Simulation summary

Within PET-OMAD-S (machine-learned potential), Ir<sub>2</sub>CuAl<sub>4</sub> in R-3m, no. 166 ([1-100], [11-20] shear strain component = +1.5%) is found to have a lowest optical phonon at the zone centre (negative if imaginary) of 64.27 cm⁻¹.
Within r2SCAN meta-GGA, GaAl<sub>2</sub>N<sub>2</sub>P in Cm, no. 8 (+2.4% isotropic strain within the (100) plane) is found to have a lowest optical phonon at the zone centre (negative if imaginary) of 163.5 cm⁻¹, a mean lattice thermal conductivity at 300 K of 37.43 W/(m K) and a mean lattice thermal conductivity at 300 K with a single isotope of each element of 38.44 W/(m K).
Within PET-OMat-S (machine-learned potential), Co<sub>2</sub>Pt<sub>2</sub>Ni<sub>7</sub> in C2/m, no. 12 is found to have a lowest optical phonon at the zone centre (negative if imaginary) of 88.42 cm⁻¹.
Within r2SCAN meta-GGA, NaPtPS4 in I4/mcm (at 0.5 GPa) is found to have a lowest optical phonon at the zone centre (negative if imaginary) of 58.44 cm⁻¹, a mean electronic relative permittivity of 5.086 and a long-wavelength refractive index (mean over directions) of 2.255.
BaAg<sub>2</sub>SiS<sub>3</sub>Se in P1, no. 1 was studied in DFT (PBEsol), where its lowest optical phonon at the zone centre (negative if imaginary) equals 39.71 cm⁻¹.
AuAg<sub>2</sub> in C2/m, no. 12 was studied in DFT (PBEsol), where its lowest optical phonon at the zone centre (negative if imaginary) equals 52.85 cm⁻¹.
Within DFT (PBEsol), Cd<sub>3</sub>PBrI<sub>2</sub> in Pm, no. 6 is found to have a lowest optical phonon at the zone centre (negative if imaginary) of 23.63 cm⁻¹.
HfZrSe<sub>3</sub>Te in P3m1, no. 156 (under biaxial strain of +2% in the (0001) plane, other dimensions fixed) was studied in r²SCAN+rVV10, where its lowest optical phonon at the zone centre (negative if imaginary) equals 20.58 cm⁻¹.
NaHf<sub>2</sub>N<sub>3</sub> in P-3m1, no. 164 (+1% isotropic strain within the (0001) plane) was studied in HSE06 hybrid DFT, where its lowest optical phonon at the zone centre (negative if imaginary) equals 68.32 cm⁻¹.
Within r2SCAN meta-GGA, PtN2 in Pa-3 (+1.6% biaxial strain in the (001) plane) is found to have a lowest optical phonon at the zone centre (negative if imaginary) of 172.2 cm⁻¹, a mean electronic relative permittivity of 19.86 and a long-wavelength refractive index (mean over directions) of 4.457.
Within r2SCAN meta-GGA, rock-salt cadmium selenide (+2% isotropic strain within the (001) plane) is found to have a lowest optical phonon at the zone centre (negative if imaginary) of 54.72 cm⁻¹.
Within r2SCAN meta-GGA, CaBaO2 in P4/mmm is found to have a lowest optical phonon at the zone centre (negative if imaginary) of -207.3 cm⁻¹.